{"compound": "MoGeP", "space_group": "P4/nmm", "method": "HSE06", "theoretical band gap [eV]": 0.00}
{"compound": "Ag2CdSiSe4", "space_group": "I-42m", "method": "PBEsol", "theoretical band gap [eV]": 0.31}